Simulation summary

ZnCu2Al2S6 (P1, no. 1) / DFT-r2SCAN / volume of the conventional unit cell 216.7 Å³ / number of formula units Z 1 / volume per atom 19.70 Å³
Bi6Fe4O15 (P1, no. 1) / r2SCAN+U / unit-cell volume (Z = 1) 364.8 Å³ / volume per atom 14.59 Å³
La3YSc4O12 (Im-3m) / DFT-PBEsol / conventional cell volume 515.9 Å³ / number of atoms in the cell 40 / volume per atom 12.90 Å³
Fe7Al3 (C2/m, no. 12) / DFT-r2SCAN / volume of the conventional unit cell 245.4 Å³ / number of formula units Z 2
orthorhombic Ru2Si3 / B3LYP / volume of the conventional unit cell 563.2 Å³ / number of atoms in the cell 40
ZrSi2 (Fddd, no. 70) / CHGNet 0.3.0 (machine-learned potential) / unit-cell volume (24 atoms) 403.4 Å³
BaLaSn2O6 (R32, no. 155) / SevenNet-l3i5 (machine-learned potential) / volume of the unit cell (hexagonal axes) 450.0 Å³ / number of formula units Z 3
BiMnO3 (Pnma, no. 62) / r2SCAN+U / cell volume V 242.2 Å³ / number of formula units Z 4
ScGaO3 (R3c) / MACE-MPA-0 (machine-learned potential) / volume of the unit cell (hexagonal axes) 328.6 Å³ / number of formula units Z 6
Zr3Au2In (P4/mmm, no. 123) / DFT-r2SCAN / volume of the conventional unit cell 122.1 Å³ / number of atoms in the cell 6
CaLa3ON3 (Pmm2, no. 25) / r2SCAN+rVV10 / cell volume V (Z = 1) 140.7 Å³
rock-salt SrS / DFT-PBEsol / unit cell volume (8 atoms) 213.6 Å³